| compound | space group | method | calculated band-gap energy [eV] |
|---|---|---|---|
| C4H10Cl2N2NiO2 | No. 14 | hybrid DFT (HSE06) | 5.15 |